Computed values

According to r²SCAN, Y2ThSi4 (Immm) has a states at Fermi level with spin-orbit coupling of 0.36 per eV per atom.
At the r²SCAN level, TiTa2AlC2 (P63/mmc, hexagonal) shows a states at Fermi level with spin-orbit coupling of 0.22 per eV per atom and a cohesive energy with spin-orbit coupling of 7.19 eV/atom.
According to r²SCAN, Sr2In3Sn3 (Pmmm, orthorhombic) has a states at Fermi level with spin-orbit coupling of 0.44 per eV per atom.
According to r²SCAN, TaFe2Pd8 (C2/m) has a states at Fermi level with spin-orbit coupling of 0.54 per eV per atom.
At the r²SCAN level, Ti2WC3 (C2/m, monoclinic) shows a states at Fermi level with spin-orbit coupling of 0.30 per eV per atom and a cohesive energy with spin-orbit coupling of 7.31 eV/atom.
At the r²SCAN level, CsRb14Tl27 (P-62m) shows a states at Fermi level with spin-orbit coupling of 0.41 per eV per atom.
At the r²SCAN level, Ba2AuZn4Ge3 (P-4m2, tetragonal) shows a states at Fermi level with spin-orbit coupling of 0.35 per eV per atom.
According to r²SCAN, Na3Cd2PtO6 (C2/m, monoclinic) has a states at Fermi level with spin-orbit coupling of 0.49 per eV per atom.
According to r²SCAN, Hf9V4S (P63/mmc) has a states at Fermi level with spin-orbit coupling of 0.96 per eV per atom and a cohesive energy with spin-orbit coupling of 5.64 eV/atom.
At the r²SCAN+rVV10 level, Ba2AgZrTe5 (Cmc21, orthorhombic) shows a states at Fermi level with spin-orbit coupling of 0.37 per eV per atom.
According to r²SCAN, La2PdPt3Al4 (P-4m2, tetragonal) has a states at Fermi level with spin-orbit coupling of 0.64 per eV per atom.
At the r²SCAN level, ThSi (Pnma, orthorhombic) shows a states at Fermi level with spin-orbit coupling of 0.51 per eV per atom.